Computed values

r²SCAN predicts that CuNiV2 (Pm) has a total magnetic moment of 0.1 μB/formula unit.
r²SCAN predicts that AgAlGeTe4 (I-4) has a magnetic moment of 0.00 μB/formula unit.
r²SCAN predicts that Cu7O3 (Cmce) has a magnetic moment of 0.00 μB per formula unit.
DFT-LDA gives Ge3MgMn6Sn3 (P-6m2) (remark: another spin order may be lower) a net magnetic moment per formula unit of 13.12 μB.
r²SCAN predicts that V6SiC4 (P63/mmc) has a total magnetic moment per formula unit of 0.00 μB.
r²SCAN+rVV10 predicts that CuPaO4 (P4/nmm) has a magnetic moment of 0.00 μB/formula unit.
r²SCAN+U predicts that Ba2FeO6Sr (Fm-3m) has a magnetic moment per formula unit of 4.0 μB.
BLYP predicts that Gd5Si3 (P6_3/mcm) has a magnetic moment of 36.14 μB per formula unit.